When FePd2Zn (P4/mmm) is calculated with r2SCAN, the V<sub>zz</sub>(Zn) is -1.71 ×10²¹ V/m², the asymmetry parameter η of the Zn EFG tensor is 0.00, the absolute value of eQV_zz/h at the zinc nucleus is 5.05 MHz and the position of the highest-frequency peak in the zinc NQR spectrum is 1.52 MHz.
We ran r2SCAN+rVV10 on Rb<sub>2</sub>DyYTe<sub>4</sub> (No. 10) and found that its V<sub>zz</sub>(Y) is 0.193 ×10²¹ V/m² and its asymmetry parameter η of the Y EFG tensor is 0.11.
We ran r2SCAN on NiRhGaAl (No. 47) and found that its V<sub>zz</sub>(Ni) is 0.95 ×10²¹ V/m², its asymmetry parameter η of the Ni EFG tensor is 0.85, its absolute value of eQV_zz/h at the nickel nucleus is 3.71 MHz, its position of the highest-frequency peak in the nickel NQR spectrum is 2.07 MHz, its V<sub>zz</sub>(Rh) is 3.78 ×10²¹ V/m² and its asymmetry parameter η of the Rh EFG tensor is 0.02.
When C<sub>3</sub>H<sub>9</sub>Cl<sub>3</sub>GaOP (No. 9) is calculated with r2SCAN+rVV10, the V<sub>zz</sub>(Ga) is -0.90 ×10²¹ V/m², the asymmetry parameter η of the Ga EFG tensor is 0.45, the absolute value of eQV_zz/h at the gallium nucleus is 3.70 MHz, the position of the highest-frequency peak in the gallium NQR spectrum is 1.91 MHz, the V<sub>zz</sub>(P) is 5.94 ×10²¹ V/m² and the asymmetry parameter η of the P EFG tensor is 0.04.
When YMgO (Cmce) is calculated with r2SCAN, the V<sub>zz</sub>(Y) is 4.56 ×10²¹ V/m², the asymmetry parameter η of the Y EFG tensor is 0.07, the V<sub>zz</sub>(Mg) is -0.41 ×10²¹ V/m², the asymmetry parameter η of the Mg EFG tensor is 0.21, the absolute value of eQV_zz/h at the magnesium nucleus is 1.97 MHz and the position of the highest-frequency peak in the magnesium NQR spectrum is 0.585 MHz.
When BaY<sub>2</sub>Ni<sub>4</sub>Ga<sub>2</sub> (No. 12) is calculated with r2SCAN, the V<sub>zz</sub>(Ba) is -13.8 ×10²¹ V/m², the asymmetry parameter η of the Ba EFG tensor is 0.03, the absolute value of eQV_zz/h at the barium nucleus is 78.7 MHz, the position of the highest-frequency peak in the barium NQR spectrum is 39.3 MHz, the V<sub>zz</sub>(Y) is -6.73 ×10²¹ V/m² and the asymmetry parameter η of the Y EFG tensor is 0.99.
We ran r2SCAN on Ru2HoBa3O9 (P63/mmc, #194) and found that its V<sub>zz</sub>(Ru) is -9.53 ×10²¹ V/m², its asymmetry parameter η of the Ru EFG tensor is 0.00, its absolute value of eQV_zz/h at the ruthenium nucleus is 106 MHz and its position of the highest-frequency peak in the ruthenium NQR spectrum is 31.8 MHz.
We ran r2SCAN on Sr<sub>4</sub>RhAg<sub>3</sub> (No. 25) and found that its V<sub>zz</sub>(Rh) is -3.15 ×10²¹ V/m² and its asymmetry parameter η of the Rh EFG tensor is 0.81.
When TlTiVO<sub>6</sub> (No. 102) is calculated with r2SCAN, the V<sub>zz</sub>(Tl) is -16.9 ×10²¹ V/m², the asymmetry parameter η of the Tl EFG tensor is 0.78, the V<sub>zz</sub>(Ti) is 0.91 ×10²¹ V/m², the asymmetry parameter η of the Ti EFG tensor is 0.32, the absolute value of eQV_zz/h at the titanium nucleus is 5.44 MHz and the position of the highest-frequency peak in the titanium NQR spectrum is 1.15 MHz.
When CsNaTcCl<sub>6</sub> (No. 163) is calculated with r2SCAN+rVV10, the V<sub>zz</sub>(Cs) is -5.93 ×10²¹ V/m², the asymmetry parameter η of the Cs EFG tensor is 0.00, the absolute value of eQV_zz/h at the cesium nucleus is 0.492 MHz, the position of the highest-frequency peak in the cesium NQR spectrum is 0.105 MHz, the V<sub>zz</sub>(Na) is 0.39 ×10²¹ V/m² and the asymmetry parameter η of the Na EFG tensor is 0.01.
We ran r2SCAN on Ti<sub>6</sub>Ir<sub>7</sub>Al<sub>16</sub> (No. 225) and found that its V<sub>zz</sub>(Ti) is 3.57 ×10²¹ V/m², its asymmetry parameter η of the Ti EFG tensor is 0.00, its absolute value of eQV_zz/h at the titanium nucleus is 21.3 MHz and its position of the highest-frequency peak in the titanium NQR spectrum is 4.57 MHz.
We ran r2SCAN on MnAlPa2O8 (C2/m) and found that its V<sub>zz</sub>(Mn) is 6.46 ×10²¹ V/m², its asymmetry parameter η of the Mn EFG tensor is 0.58, its absolute value of eQV_zz/h at the manganese nucleus is 51.5 MHz, its position of the highest-frequency peak in the manganese NQR spectrum is 14.6 MHz, its V<sub>zz</sub>(Al) is 5.69 ×10²¹ V/m² and its asymmetry parameter η of the Al EFG tensor is 0.04.